Computed values

Formula; Space group; Functional; Result
Li2AlRhO4; C2/m; DFT-r2SCAN; "cell volume 139.4 Å³; number of formula units Z 2"
TeCl6; R-3; rev-vdW-DF2; "cell volume V (hexagonal axes, Z = 3) 571.6 Å³; volume per atom 27.22 Å³"
BiP3; R3; DFT-PBEsol; cell volume V (hexagonal axes, Z = 3) 277.1 Å³
Zn3CdHg2S6; P1; MACE-MPA-0 (machine-learned potential); "unit cell volume 278.2 Å³; number of formula units Z 1"